Within HSE, the Rh 3d5/2 core level of Sr3ScRhO6 (R-3c) is found to have a binding energy from the valence band top of 306.44 eV.

Within SevenNet-l3i5+D3(BJ) (machine-learned potential), In<sub>4</sub>NAs<sub>2</sub>Sb (I-4, #82) is found to have a volume of 25.6 Å³ per atom.

Within r2SCAN+rVV10, Hg<sub>2</sub>GeO<sub>4</sub> (Fddd, #70) (evaluated at temperature T = 600 K) is found to have a median speed (heat carriers along the worst direction) of 1.0 km/s and a median lifetime (heat carriers along the worst direction) of 6.4 ps.

Zr2GaTe (Cmcm) was studied in r2SCAN+rVV10, where its nearest neighbours (Ga–Ga) equals 2.48 Å, its nearest neighbours (Zr–Ga) equals 2.74 Å and its nearest neighbours (Zr–Te) equals 2.93 Å.

Within r²SCAN, Ag<sub>2</sub>InAsS<sub>4</sub> (P1, #1) is found to have a largest Pockels coefficient of 14.9 pm/V, a largest n3r of 426 pm/V and a largest n3r over the permittivity along the field of 23.9 pm/V.

Holes in Ba2GeP2 (P21/c) was studied in r2SCAN+SOC (remark: The undoped crystal's own electrons and holes change the coefficient by 10 μV/K or more up to 10¹⁸ per cm³ at 600 K and up to 10¹⁹ at 900 K, and the second set's often at heavier doping and lower temperature too. Those values, of which some even have their sign reversed, hang on the gap, and on giving electrons and holes the same relaxation time. r2SCAN usually makes a gap too narrow. HSE06 gives these bands a gap of 0.94 eV), where its highest power factor over relaxation time (300 K) equals 7.6 ×10¹⁰ W/(m K² s), its highest power factor over relaxation time (600 K) equals 17 ×10¹⁰ W/(m K² s) and its highest power factor over relaxation time (900 K) equals 20 ×10¹⁰ W/(m K² s).

BaCaSn intermetallic (Pnma, #62) was studied in r²SCAN, where its lattice thermal conductivity in its best direction at 300 K by the Boltzmann equation in r2SCAN equals 1.78 W/(m K).

The (10-10) surface of La2Si3O9 (P63/m) (ending in 2 O over 2 O and 2 La) was studied in r²SCAN, where its outer atoms move out from slab middle (O) equals 0.04 Å.

the gallium aluminum arsenide Ga<sub>4</sub>Al<sub>3</sub>As<sub>7</sub> (C2, #5) (ordered C2 structure with 62% unlike-atom pairs) was studied in DFT-LDA, where its electron effective mass equals 0.07 electron masses.

Mg4In5Bi (Pmmm) was studied in r²SCAN, where its unscreened plasma energy of free electrons equals 6.98 eV, its least unscreened plasma energy over polarisations equals 6.75 eV, its lowest plasmon equals 11.54 eV, its plasmonic quality −ε1/ε2 at 633 nm equals 1.5, its sunlight absorbed by an opaque piece equals 15 % and its daylight through a 10 nm film equals 14 %.

A neutral Nb-on-Zr antisite defect (Nb<sub>Zr</sub>) (site 1 of 3) in zirconium niobium aluminum carbide Zr<sub>3</sub>NbAl<sub>2</sub>C<sub>2</sub> (P3m1, #156) (32-atom host supercell, chemical potentials taken from the elemental phases) was studied in r2SCAN+SOC, where its formation energy equals 0.38 eV.

Within HSE, In<sub>3</sub>Al<sub>2</sub>P<sub>2</sub>As<sub>3</sub> (Imm2, #44) is found to have a calculated smallest direct gap of 1.485 eV.

amorphous hafnium aluminum oxynitride (Al/(Hf+Al) = 0.15, N/(N+O) = 0.35) was studied in r2SCAN+rVV10 (remark: a learned potential made the glass), where its density equals 9.166 g/cm³, its Young's modulus equals 165.968 GPa, its mean coordination of the cations equals 5.793, its mean bond length equals 2.096 Å and its formation energy equals -2.913 eV/atom.

Within GGA-PBEsol, NaLaMgTeO<sub>6</sub> (P2<sub>1</sub>, #4) is found to have a shear modulus of 65 GPa and a Young's modulus of 166 GPa.

Within r²SCAN, the scandium bismuth selenide Sc<sub>8</sub>Bi<sub>7</sub>Se (Fm-3m, #225) is found to have a density of 7.50 g/cm³, an energy above competing phases of 28 meV/atom, a cohesive energy of 4.12 eV/atom and a states at Fermi level of 0.26 per eV per atom.

K<sub>4</sub>AuBr<sub>2</sub>Cl (P2/m, #10) was studied in GGA-PBEsol, where its bulk modulus equals 15 GPa.

Within r2SCAN+rVV10 with the gap of G0W0@r2SCAN, with independent particles, As<sub>2</sub>O<sub>2</sub>S (P1, #1) (gap: G0W0, wavelength: 193, period: 100, width: 30, height: 150) is found to have a film's refractive index n at 193 nm of 2.46 and a film's extinction coefficient k at 193 nm of 1.20.

Y<sub>6</sub>AsP<sub>2</sub>S<sub>3</sub> (C2/m, #12) was studied in r²SCAN, where its elastic constant (C44) equals 91.5 GPa, its elastic constant (C55) equals 51.8 GPa, its elastic constant (C66) equals 49.0 GPa, its elastic constant (C15) equals 20.6 GPa, its elastic constant (C25) equals -9.9 GPa and its elastic constant (C35) equals -6.5 GPa.

Within r2SCAN+U, NaFe<sub>2</sub>Mo<sub>2</sub>O<sub>8</sub>(OH)·H<sub>2</sub>O (Cm, #8) is found to have an electron mass (at 16° from a) of 3.7 m_e, an electron mass (at 16° from the normal to the ab plane) of 6.8 m_e and an electron mass (along b) of 7.0 m_e.

Sc4RhAgAu2 (R-3m) was studied in r²SCAN, where its bulk modulus equals 115 GPa.

amorphous hafnium aluminum zirconium oxynitride (Al/(Hf+Al+Zr) = 0.26, Zr/(Hf+Al+Zr) = 0.13, N/(N+O) = 0.42) was studied in r2SCAN+rVV10 (remark: a learned potential made the glass), where its density equals 8.024 g/cm³, its Young's modulus equals 166.685 GPa, its mean coordination of the cations equals 5.512, its mean bond length equals 2.077 Å and its formation energy equals -2.717 eV/atom.

Within r²SCAN, V2Pd9Au (P4/mmm) is found to have a mean Bader basin volume (V) of 10.0 Å³, a mean Bader basin volume (Pd) of 15.6 Å³ and a mean Bader basin volume (Au) of 17.6 Å³.

Within r2SCAN+rVV10, the potassium sodium gallium phosphide K<sub>2</sub>NaGaP<sub>2</sub> (Ibam, #72) (evaluated at temperature T = 300 K) is found to have a median speed (heat carriers along the worst direction) of 1.5 km/s and a median lifetime (heat carriers along the worst direction) of 11 ps.

Within r²SCAN, Li<sub>3</sub>Mg<sub>2</sub>SbO<sub>6</sub> (C2/m, #12) is found to have a mean Bader charge (Li) of 0.91 e, a mean Bader charge (Mg) of 1.74 e, a mean Bader charge (Sb) of 2.98 e and a mean Bader charge (O) of -1.53 e.